First-principles data

1. Ta3Ru4Al [Cmmm]: DFT (r2SCAN) cell volume V 241.1 Å³, number of formula units Z 2, volume per atom 15.07 Å³
2. β-cristobalite SiO2 [I-42d]: WC cell volume V 166.8 Å³, number of atoms in the cell 12
3. Sr2LaFe3O9 [P-3m1]: DFT (PBEsol) cell volume V (15 atoms) 164.4 Å³, volume per atom 10.96 Å³
4. Ni9B2Si4 [I-42m]: DFT (PBE) cell volume V (30 atoms) 310.8 Å³, volume per atom 10.36 Å³
5. ω-Nb [P6/mmm]: DFT (PBE) cell volume V (3 atoms) 55.71 Å³, volume per atom 18.57 Å³
6. LaY2LuO6 [P3m1]: MACE-MPA-0 (machine-learned potential) cell volume V 142.2 Å³, number of formula units Z 1, volume per atom 14.22 Å³
7. KLiF2 [I-42d]: hybrid DFT (HSE06) cell volume V 229.4 Å³, number of formula units Z 4, volume per atom 14.34 Å³
8. Au2NbSbO6 [C2/m]: r2SCANh cell volume V 587.6 Å³, number of formula units Z 4, volume per atom 14.69 Å³
9. Ni3Ge [P63/mmc]: hybrid DFT (HSE06) cell volume V 87.95 Å³, number of formula units Z 2
10. Pt7Ag4 [C2/m]: PET-OMAD-S (machine-learned potential) cell volume V 340.3 Å³, number of formula units Z 2, volume per atom 15.47 Å³
11. Pb4ZnS4Te [Imm2]: PET-MAD-S 1.6 (machine-learned potential) cell volume V (Z = 2) 666.0 Å³
12. Cd2Zn3S3Se2 [R3m]: MS0 cell volume V (hexagonal axes) 695.5 Å³, number of formula units Z 3